DFT results

Heusler Ru2HfSn [Fm-3m] by HSE06+D3 → calculated band-gap energy 0.4 eV
MgTl2Po2 [Ibam] by r2SCAN+rVV10 → E_above_hull 18 meV per atom, cohesive energy (E_coh) 2.70 eV per atom, calculated density 7.86 g/cm^3, heat of formation with spin-orbit effects included -0.310 eV per atom
SrPd4Ga6 [P-6m2] by r²SCAN → spectral extent of optical hyperbolicity 0.00 eV, avg. Im ε_inter for λ from 800 to 2500 nm 55
Mg3Mo2O8(SeO3) [P-1] by r²SCAN → Se-site Vzz -36.3 ×10²¹ V/m², Se quadrupolar asymmetry parameter ηQ 0.24
Ge3SeS2 [P2_1/m] by r2SCAN+rVV10 → E_above_hull 64 meV per atom, cohesive energy (E_coh) 3.72 eV per atom, calculated density 4.60 g/cm^3
AgGaTeSe [Cc] by r2SCAN+rVV10 → Te-site Vzz -30.1 ×10²¹ V/m², Te quadrupolar asymmetry parameter ηQ 0.70, Se-site Vzz -17.2 ×10²¹ V/m², Se quadrupolar asymmetry parameter ηQ 0.88
Gd2CoAl4Ge2 [I4/mmm] by r²SCAN → shear modulus μ 71.5 GPa, E 172 GPa, Poisson ratio 0.20, calculated density 6.24 g/cm^3, bulk modulus B 96.7 GPa, Ranganathan–Ostoja-Starzewski anisotropy index 0.16
Sr2Mg(BO3)2 [C2/m] by r²SCAN → C46 14.3 GPa
3R-ZrCl2 by r2SCAN+rVV10 → Zr-site Vzz 2.41 ×10²¹ V/m², Zr quadrupolar asymmetry parameter ηQ 0.00, abs(CQ) for Zr 10.3 MHz, max. NQR freq. (Zr) 3.08 MHz
C6H4BrNO3 [P21/c] by r2SCAN+rVV10 → number of electrons in occupied 2p states per C atom 2.6, normalized first moment of the occupied C 2p projected density of states about the VBM -5.32 eV, number of electrons in occupied 1s states per H atom 0.7, normalized first moment of the occupied H 1s projected density of states about the VBM -6.65 eV, number of electrons in occupied 2p states per O atom 4.3, normalized first moment of the occupied O 2p projected density of states about the VBM -4.41 eV
CaMg4Au2 [P4_2/mnm] by r²SCAN → bare plasma frequency ωpl 5.00 eV, RMS Fermi velocity 7.76 ×10⁵ m/s, interconnect figure of merit ρλ 15.9 ×10⁻¹⁶ Ω m², min. plasma freq. 4.50 eV, largest intraband plasma frequency 5.87 eV, ρ × λ (best axis) 12.0 ×10⁻¹⁶ Ω m²
Ta2W3N5 [Amm2], +2% isotropic strain within the (001) plane by r²SCAN → cell parameter a 2.946 Å, lattice parameter b 2.947 Å, lattice constant c 24.77 Å, calculated density 15.19 g/cm^3, ⟨dNN⟩ 2.215 Å, minimum first-shell distance around N 2.190 Å
YZn3Ga [I4mm] by r²SCAN → magnetization M 0.0 μB per atom
ThScSn [P6_3/mmc] by the bands' velocities (r2SCAN, with PBEsol's spin-orbit correction) → plasma frequency (r2SCAN, with any SOC correction) 3.60 eV
LaGa2/AlN(0001) interface by r2SCAN with HSE06 band edges (remark: this method failed its lab check) → electron injection barrier 2.49 eV, hole injection barrier 3.12 eV
CdAl2S4 [Cmcm] by r²SCAN → calculated density 2.97 g/cm^3, formation energy with respect to competing phases 39 meV per atom, cohesive energy (E_coh) 3.99 eV per atom [measured: CdAl2S4 (thiogallate, I-4): density = 3.06 g/cm³]
Cd0.886Zn0.114Se [F-43m], random alloy by HSE → calculated band-gap energy 1.6 eV
In3ScO6 [R-3], on the lattice of Y3ScO6 by r2SCAN+D3(BJ) → lowest zone-center optical phonon frequency (negative if imaginary) 90.86 cm⁻¹, average electronic part of the relative permittivity 4.565, directionally averaged long-wavelength refractive index 2.136, extraordinary minus ordinary refractive index -0.052
Nb12Al3C8 [P6_3/mcm], spin-restricted by r²SCAN → mean atomic volume 13 Å³ per atom
benitoite-type BaZrSi3O9, at a temperature of 300 K by r²SCAN → phonon frequency below which 50% of the heat is carried for a grain size of 100 nm 77 cm⁻¹, phonon frequency below which 90% of the heat is carried for a grain size of 100 nm 348 cm⁻¹
LiCd2GaS4 [I-42m] by r²SCAN (remark: without LO-TO splitting) → maximum zone-center phonon frequency (no LO-TO splitting) 341 cm⁻¹
MnPt9Ga2 [P4/mmm] by r²SCAN → Ga-site Vzz -0.06 ×10²¹ V/m², Ga quadrupolar asymmetry parameter ηQ 0.00, abs(CQ) for Ga 0.231 MHz, max. NQR freq. (Ga) 0.116 MHz
Nb6PdAu [Pm-3] by GGA-PBEsol → isotropic aggregate VP 5.368 km s⁻¹, polycrystalline transverse sound velocity 2.668 km s⁻¹, Debye temperature (elastic) 346.1 K
Sb6S4Se2Te3 [Cm], sheet, 2 layers by HSE06+D3(BJ) → electron effective mass 0.14 m0
Ta2Se5 [P2_1/m] by r2SCAN+rVV10 → ΔEf -0.8 eV per atom
HfZrV6Ge4 [Amm2], -1.2% biaxial strain in the (001) plane by r²SCAN → longest center-to-vertex distance in the V coordination polyhedron 3.263 Å, relative change in the (001) interplanar spacing 0.832 %
La8PtGe5 [I-4] by r²SCAN (remark: metallic, and in good metals electrons carry most of the heat) → K/μ 2.08, longitudinal sound velocity 3.56 km s⁻¹, transverse wave speed cT 1.93 km s⁻¹, average sound velocity 2.15 km s⁻¹, characteristic Debye temperature Θ 208 K, minimal lattice thermal conductivity (k_min) 0.43 W/m·K
Fr2TlGaCl6 [Fm-3m] by AK13 → average electronic part of the relative permittivity 2.856, directionally averaged long-wavelength refractive index 1.690, extraordinary minus ordinary refractive index 0.000
C6H18Cl2N2O2 [P-1] by r2SCAN+rVV10 → energy spacing of the two uppermost valence bands 0.08 eV
K2SnSe3 [P-1] by r2SCAN and r2SCAN+rVV10 → static dielectric constant κ 8
Au7Al2Sn2 [P-1] by r²SCAN → C11 130 GPa, C12 77.8 GPa, C13 76.4 GPa, C22 117 GPa, C23 87.6 GPa, C33 130 GPa
Y6SiAs2Se3 [C2/m] by r²SCAN → abs. cross section per particle volume (small sphere in water, 400–700 nm) 12 μm²/μm³, abs. cross section per particle volume (small sphere in water, 700–1350 nm) 16 μm²/μm³